compound; symmetry; method; net magnetic moment [μB per formula unit]
K2MnTe2; No. 72; r2SCAN+rVV10; 0.00